Computed values

| crystal | space group | method | volume of the unit cell [Å³] | number of formula units Z |
|---|---|---|---|---|
| Sn2GeTe3 | P-3m1 | PET-MAD-S 1.6 (machine-learned potential) | 183.1 | 1 |